Simulation summary

Calculations on rhombohedral In₄BP₅ (space group R3m) with r2SCAN yield a cell volume (hexagonal axes) of 691.3 Å³ and a number of atoms in the cell of 30.
Calculations on triclinic PbMn₁₃SeS₁₃ (space group P1) with HSE06 yield a cell volume of 517.4 Å³ and a number of formula units Z of 1.
Calculations on anatase titanium dioxide with PBE yield a cell volume (Z = 4) of 140.4 Å³ and a volume per atom of 11.70 Å³.
With rVV10, we obtain for Co2Ga2Se5 (space group P-3m1) a cell volume of 192.8 Å³ and a number of formula units Z of 1.
Calculations on orthorhombic Cs₂BaO₂ (space group Pbcn) with r²SCAN+rVV10 yield a cell volume of 550.0 Å³, a number of atoms in the cell of 20 and a volume per atom of 27.50 Å³.
With r2SCAN, we obtain for Ti3Nb2Cr2 (space group C2/m) a cell volume (Z = 2) of 217.6 Å³ and a volume per atom of 15.54 Å³.
With PBE, we obtain for triclinic Na₂H₄NiSe₂O₁₀ (space group P-1) a cell volume (19 atoms) of 212.7 Å³.
Calculations on monoclinic Cu₅BiO₅ (space group C2/m) with r2SCAN yield a cell volume of 257.6 Å³, a number of atoms in the cell of 22 and a volume per atom of 11.71 Å³.